Simulation summary

BaGa₂InMg (No. 119) by DFT (r2SCAN) → mean Bader atomic volume of barium 27.9 Å3, mean Bader atomic volume of magnesium 8.7 Å3, mean Bader atomic volume of indium 29.6 Å3, mean Bader atomic volume of gallium 30.4 Å3
Au₂Ge₄Sr₃ (No. 12) by DFT (r2SCAN) → mean Bader atomic volume of strontium 19.8 Å3, mean Bader atomic volume of gold 30.7 Å3, mean Bader atomic volume of germanium 26.9 Å3